First-principles data

cesium copper iodide (CsCu2I3) in Cmcm, #63, r2SCAN+rVV10 optimized structure / an optimally tuned hybrid with spin-orbit coupling / calculated band gap 4.47 eV
Pm-3m TmIn3(111) on R-3m CuAlO2(11-20), fit 3 / r2SCAN+rVV10 / d_min (film–substrate) 2.14 Å / interface dipole potential step ΔV 0.531 eV
GePb2 in P3m1, #156 / LDA / ΔEf 0.32 eV/atom
Pr4W8Si8C3 in P4/mmm, #123 / r2SCAN / V/N 16.9 Å3/atom